At the r²SCAN+rVV10 level, the (010) surface of MgHg2S3 in Imm2 (ending in HgS over MgS) shows an average surface stress (f_xx + f_yy)/2 (positive in tension) of 0.0 N/m.
At the r2SCAN meta-GGA level, tetragonal La3Y in I4/mmm, tetragonal shows an EFG V_zz (Y) of -1.39 ×10²¹ V/m² and an asymmetry parameter of the electric field gradient at Y of 0.00.
According to r²SCAN+U+rVV10, orthorhombic K2AgMnBr5 in Cmc2_1, orthorhombic has a net magnetic moment μ of 0.0 μB per atom.
According to HSE06 hybrid DFT, Bi2ZnCoO6 in R3 has a calculated smallest direct band-gap energy E_g,dir of 1.11 eV and a calculated fundamental gap including spin–orbit effects of 0.89 eV.
At the r²SCAN shifted to the HSE06 gap level, monoclinic Li4PbSnO6 in C2, monoclinic shows a static refractive index n(0) of 1.93, a high-frequency dielectric constant ε_∞ of 3.74, a n at 589 nm of 1.98, a Δn (long-wavelength limit) of 0.048, a Δn at 589 nm of 0.051 and a V_d of 26.
At the r²SCAN+rVV10 level, orthorhombic BaSnS3 in Pnma, orthorhombic shows an elastic stiffness C44 of 34.8 GPa, an elastic stiffness C55 of 28.4 GPa and an elastic stiffness C66 of 39.3 GPa.
At the r²SCAN+rVV10 level, the (11-23) surface of Mg4Se3S in R3m shows a surface energy γ of 0.8 J m⁻².
According to r²SCAN with HSE06 band edges, a substitutional silicon impurity at the oxygen site in orthorhombic ZrO2 (zirconium oxide) in Pca2_1, orthorhombic (site 4a at 0.13 0.43 0.36) (remark: further charges may be stable) has a number of unpaired electrons in the +4 charge state of 0.00, a number of unpaired electrons in the +2 charge state of 0.00, a number of unpaired electrons in the +1 charge state of 1, a number of unpaired electrons in the 0 charge state of 0.00 and a number of unpaired electrons in the -2 charge state of 0.00.
According to r²SCAN+rVV10, perovskite potassium magnesium trifluoride has a maximum Gamma-point phonon wavenumber with the LO-TO correction of 580 cm-1.
At the r2SCAN meta-GGA level, tetragonal PdPt2Zn4 in I4/mmm, tetragonal shows an imaginary part of the interband dielectric function at 3 eV of 9.7 and an imaginary part of the interband dielectric function at 5 eV of 5.6.
According to r2SCAN meta-GGA, orthorhombic CuCoPtS4 in Imma, orthorhombic has an average Bader volume of Cu of 14.0 Å3, an average Bader volume of Co of 9.2 Å3, an average Bader volume of Pt of 15.5 Å3 and an average Bader volume of S of 18.9 Å3.
According to HSE06 hybrid DFT, monoclinic Se8S in C2, monoclinic has a calculated E_g of 1.5 eV.
At the r²SCAN+rVV10 level, the (13-1) surface of Na6LiBa2 in C2/m shows a work function of 2.7 eV.
At the r2SCAN meta-GGA level, monoclinic Ca3Pd7Sb4 in C2/m, monoclinic shows a ⟨q_Bader⟩(Ca) of 1.43 e, a ⟨q_Bader⟩(Pd) of -0.57 e and a ⟨q_Bader⟩(Sb) of -0.07 e.
According to r2SCAN meta-GGA, tetragonal BaO2 in I4/mmm has an electron polaron coupling constant α of 3.14, a binding energy of the electron polaron of 142 meV, an electron polaron mass of 1.2 m0, a hole–LO-phonon Fröhlich coupling α_h of 7.47 and a mean longitudinal optical phonon energy of 43 meV.
According to r2SCAN meta-GGA, RbAgCeF6 in P312 has an electron density-of-states effective mass of 49 m0, an effective conduction band density of states (300 K) of 8.6e+21 per cm³, an energy distance from the lowest conduction band to the next of 0.24 eV, a m*_DOS,h of 45 m0, a hole effective density of states (Nv) at 300 K of 7.6e+21 per cm³ and a VB1–VB2 splitting of 0.00 eV.
At the r²SCAN shifted to the HSE06 gap level, cubic Ba4CeZr3O12 in Im-3m, cubic shows a photon energy hν at the 10 per micron onset of direct absorption of 5.20 eV, a direct absorption coefficient at 589 nm of 0.00 per μm and an ideal solar cell efficiency for a 0.5 μm thick absorber with direct absorption only of 0.0 %.
At the r2SCAN meta-GGA level, monoclinic BeSiAsP in Cc, monoclinic shows a largest thickness-shear coupling k² of 0.4 %, a maximum e_31,f of 0.20 C/m² and a maximum piezoelectric energy-harvesting figure of merit (FOM) of 0.4 GPa.
At the r2SCAN meta-GGA level, SrLaPt4 in F-43m shows a reflectivity (450 nm) of 46 %, a reflectivity (550 nm) of 59 %, a reflectivity (633 nm) of 63 % and a reflectivity (650 nm) of 62 %.
According to r²SCAN with HSE06 band edges, the crystalline Mo3AlN4/amorphous HfO2 interface, with 2 O/nm² at the interface (remark: a learned potential made the glass; doubtful) has a p-type SBH of 3.755 eV.
At the r2SCAN meta-GGA level, rhombohedral Ta3Nb2Mo2 in R-3m, rhombohedral shows an average Bader volume of Ta of 17.5 Å3, an average Bader volume of Nb of 15.7 Å3 and an average Bader volume of Mo of 18.5 Å3.
At the r²SCAN+rVV10 level, monoclinic TaOCl3 in P2_1/m, monoclinic shows a net magnetic moment μ of 0.0 μB per atom.
At the r2SCAN meta-GGA level, ZrPtSn in F-43m shows a mean phonon frequency ⟨ω⟩ for Zr atoms of 184 cm-1, a mean phonon frequency ⟨ω⟩ for Pt atoms of 120 cm-1 and a mean phonon frequency ⟨ω⟩ for Sn atoms of 147 cm-1.
At the HSE06 hybrid DFT level, the vacancy–calcium complex (V_Y–Ca_Y) in cubic yttrium(III) oxide in Ia-3, cubic shows a metastable (2-/3-) level relative to the valence band maximum of 2.14 eV and a metastable (2-/3-) level's depth below the conduction band minimum of 3.51 eV.